Simulation summary

HSE06 hybrid DFT gives Ce2U3O10 [P-1] a computed band gap of 0.3 eV. DFT (PBEsol) gives InGaSbAs [P3m1] a lowest optical phonon at the zone centre (negative if imaginary) of 24.47 cm⁻¹.